First-principles data

PBEsol predicts that ordered Ba0.2Sr0.4Ca0.4Te (C2/m) has a mean bond length at the Ca site for 6-fold coordination of 3.211 Å and a mean bond length at the Sr site for 6-fold coordination of 3.294 Å.